First-principles data

formula & space group & functional & colour CIELAB (L*) & colour CIELAB (a*) & colour CIELAB (b*) & colour CIELAB (C*) \\
\hline
tetragonal Al8 Pd1 Y2 & #123 & DFT (r2SCAN) & 80 & -1 & -3 & 3 \\
orthorhombic Rh6 Sc1 Zr5 & #65 & DFT (r2SCAN) & 69 & 8 & 7 & 10 \\
trigonal Al7 Ga4 Zn1 & #164 & DFT (r2SCAN) & 97 & 0.00 & 0.00 & 1 \\
orthorhombic Al1 As1 Zr2 & #38 & DFT (r2SCAN) & 74 & 0.00 & 4 & 4 \\
hexagonal Pd5 Sr1 & #191 & DFT (r2SCAN) & 82 & 2 & 3 & 3 \\
trigonal Fe1 Mn1 Si1 & #156 & DFT (r2SCAN) & 78 & -1 & 0.00 & 1 \\
orthorhombic Cu1 Mo1 Pd4 & #47 & DFT (r2SCAN) & 86 & -1 & -1 & 1 \\
tetragonal Cu1 Ni9 Zn2 & #123 & DFT (r2SCAN) & 84 & 0.00 & 5 & 5 \\
tetragonal Au2 Ge2 La1 & #139 & DFT (r2SCAN) & 78 & -1 & 1 & 2 \\
hexagonal Ir3 La1 Pd2 & #191 & DFT (r2SCAN) & 85 & -2 & 5 & 6 \\
tetragonal Rh5 Sr1 Y4 & #123 & DFT (r2SCAN) & 73 & 5 & 11 & 12 \\
tetragonal Ge1 Ir4 Ti1 Zn2 & #123 & DFT (r2SCAN) & 76 & -2 & -4 & 5 \\
trigonal Mn2 Mo1 O9 Sr3 & #164 & r2SCAN+U & 48 & 8 & 1 & 8 \\
Hf2ZrZn & P2/m & DFT (r2SCAN) & 79 & -1 & -1 & 1 \\
tetragonal Ni2 Rh1 W1 & #119 & DFT (r2SCAN) & 82 & 2 & -3 & 3 \\
monoclinic Ca3 Si1 Zn3 & #12 & DFT (r2SCAN) & 75 & 4 & 0.00 & 4 \\
V2MoIn & P4/mmm & DFT (r2SCAN) & 80 & -1 & 0.00 & 1 \\
rhombohedral Ir3 Pt1 & #166 & DFT (r2SCAN) & 90 & 0.00 & 1 & 1 \\
Y2ZrRh2 & Immm & DFT (r2SCAN) & 79 & 1 & 2 & 3 \\
tetragonal As1 Cu1 Hf1 Si1 & #129 & DFT (r2SCAN) & 74 & -4 & 3 & 5 \\
MgRu2Ge2 & P4/mbm & DFT (r2SCAN) & 74 & -4 & 7 & 8 \\
orthorhombic Pd1 Pt1 Zn6 & #69 & DFT (r2SCAN) & 88 & -1 & 8 & 8 \\
orthorhombic Ge1 In1 Ir1 & #62 & DFT (r2SCAN) & 75 & -2 & 2 & 3 \\
tetragonal Al2 Nb1 Zn1 & #123 & DFT (r2SCAN) & 71 & 6 & -1 & 6 \\